{"formula": "BaSn2Zn2(110) surface", "sg": "No. 129", "xc": "r²SCAN", "surface energy γ [J/m2]": 0.69}
{"formula": "Br2Hg5O4(130) surface", "sg": "No. 72", "xc": "r²SCAN", "surface energy γ [J/m2]": 0.31}